Calculated properties

formula; space group; case; method; remark; calculated band gap [eV]
TaSn; No. 62; -; DFT-r2SCAN; -; 0.00
ZnSc4As4S; No. 160; -; DFT-HSE06; -; 2.07
Rb2YNpO6; No. 225; -; DFT-HSE06; -; 3.05
InSnSb; No. 156; -0.75% uniaxial strain along [0001]; LAK; -; 0.00
Fe2BiSbO8; No. 71; -; HSE12s; doubtful: the gap is so narrow that the bands may be crossed or inverted; 0.04
AgMgIrF6; No. 163; -; DFT-r2SCAN; -; 2.54
Cs3Ca7Cl2F15; No. 65; -; DFT-r2SCAN; -; 5.31
Ca3ZrSi2O9; No. 14; -; DFT-HSE06; -; 6.37
CsPtIO6; No. 149; -; DFT-HSE06; -; 3.81
F; No. 64; -; r2SCAN+rVV10; -; 3.81
HfMoS3Te; No. 156; at 4 GPa; SCAN+rVV10; -; 0.00
Mg2ZnHg9S6Te6; No. 8; -; B3LYP; -; 0.61